Simulation summary

P-3m1 CaZn2P2(0001) on P63mc InN(10-10) was studied in r²SCAN+rVV10, where its work of separation equals 1.41 J/m², its shortest distance across equals 2.01 Å and its interface dipole equals -0.162 eV.
SnRh$_{2}$Y in P4/mmm was studied in r2SCAN, where its resistivity times mean free path along worst axis equals 27.5 ×10⁻¹⁶ Ω m².
Within r2SCAN, a (110)-oriented Ti$_{3}$Ge surface in I-4 is found to have an adsorption energy of O by r2SCAN of -3.353 eV.
Within r2SCAN, Ti$_{3}$Pt$_{3}$Ge$_{2}$Sn in I-4m2 is found to have a hole mass (harmonic mean over directions) of 0.637 m_e.